DFT results

compound  space group  functional  result
intermetallic CeMgPd  P-62m, No. 189  DFT-r2SCAN  logarithmic derivative of the magnetic moment with respect to volume 0.68; inverse volume compressibility 61.5 GPa
intermetallic Ti5Cu  Cmmm, No. 65  DFT-r2SCAN  logarithmic derivative of the magnetic moment with respect to volume 1.49; inverse volume compressibility 115 GPa
barium gallium antimonide (Ba6GaSb2)  P-62m, No. 189  r²SCAN+rVV10  logarithmic derivative of the magnetic moment with respect to volume 3.27; inverse volume compressibility 22.6 GPa
intermetallic FeRu4Ga3  I4/mmm, No. 139  DFT-r2SCAN  logarithmic derivative of the magnetic moment with respect to volume 1.05; inverse volume compressibility 230 GPa
intermetallic Nb3Ru2  P4/mmm, No. 123  DFT-r2SCAN  logarithmic derivative of the magnetic moment with respect to volume 5.85
V2MoZn  P4/mmm  DFT-r2SCAN  logarithmic derivative of the magnetic moment with respect to volume 5.04; inverse volume compressibility 156 GPa
intermetallic HfTi2MnCo8  R3m, No. 160  DFT-r2SCAN  logarithmic derivative of the magnetic moment with respect to volume 1.11; inverse volume compressibility 178 GPa
intermetallic La2Y3Ni2  C2/m, No. 12  DFT-r2SCAN  logarithmic derivative of the magnetic moment with respect to volume 2.39; inverse volume compressibility 40.0 GPa
Al2CuIr2FeTi2  P-4m2, No. 115  DFT-r2SCAN  logarithmic derivative of the magnetic moment with respect to volume 4.43; inverse volume compressibility 185 GPa
VCuZnAl  P4mm  DFT-r2SCAN  logarithmic derivative of the magnetic moment with respect to volume 2.51; inverse volume compressibility 125 GPa
scandium iron antimonide (Sc6FeSb2)  P-62m, No. 189  DFT-r2SCAN  logarithmic derivative of the magnetic moment with respect to volume 1.71; inverse volume compressibility 74.1 GPa
Sc2CoIn  P4/mmm  DFT-r2SCAN  logarithmic derivative of the magnetic moment with respect to volume 0.92; inverse volume compressibility 84.7 GPa
NbMn4Ru  F-43m  DFT-r2SCAN  logarithmic derivative of the magnetic moment with respect to volume 1.95; inverse volume compressibility 141 GPa
LaVN2  C2  DFT-r2SCAN  logarithmic derivative of the magnetic moment with respect to volume 1.95; inverse volume compressibility 136 GPa
scandium iron gallium carbide (ScFe2GaC)  Cmcm, No. 63  DFT-r2SCAN  logarithmic derivative of the magnetic moment with respect to volume 1.42; inverse volume compressibility 134 GPa
intermetallic Ba11Bi10  I4/mmm, No. 139  r²SCAN+rVV10  logarithmic derivative of the magnetic moment with respect to volume 0.55; inverse volume compressibility 29.7 GPa